Computed values

According to r²SCAN, CeNi<sub>2</sub>Ge<sub>2</sub> in I4/mmm has a volume of the unit cell (Z = 2) of 166.6 Å³ and a volume per atom of 16.66 Å³.
According to GGA-PBEsol, body-centered cubic elemental sodium has a cell volume (2 atoms) of 72.63 Å³ and a volume per atom of 36.31 Å³.
According to GGA-PBEsol, ZrNb in Fd-3m has a unit cell volume of 310.6 Å³ and a number of atoms in the cell of 16.
At the r²SCAN level, γ′-Fe<sub>3</sub>PdN shows a cell volume (Z = 1) of 56.90 Å³.
According to HSE, BaSr2MgSb2O in I4mm has a unit cell volume (14 atoms) of 422.4 Å³ and a volume per atom of 30.17 Å³.
According to r²SCAN, ScAsSe in P4/nmm has a volume of the unit cell (Z = 2) of 117.5 Å³.
According to r2SCAN+U+rVV10, NiMn<sub>2</sub>Cl<sub>6</sub> in C2/m has a unit cell volume of 393.7 Å³, a number of atoms in the cell of 18 and a volume per atom of 21.87 Å³.
According to r2SCAN+U, Cs<sub>2</sub>Np<sub>3</sub>O<sub>8</sub>(SeO<sub>3</sub>)<sub>2</sub> in P-1 has a cell volume (21 atoms) of 408.2 Å³.
According to GGA-PBEsol, pseudobrookite Ga<sub>2</sub>TiO<sub>5</sub> has a volume of the conventional unit cell (32 atoms) of 355.6 Å³.
At the optB88-vdW level, NbPt<sub>2</sub> in Immm shows a unit cell volume (Z = 2) of 96.89 Å³ and a volume per atom of 16.15 Å³.
At the optB88-vdW level, TaVCSi in P-3m1 shows a cell volume V of 101.6 Å³ and a number of atoms in the cell of 8.
At the r2SCAN+rVV10 level, okayamalite (Ca<sub>2</sub>SiB<sub>2</sub>O<sub>7</sub>) shows a cell volume of 240.5 Å³ and a number of atoms in the cell of 24.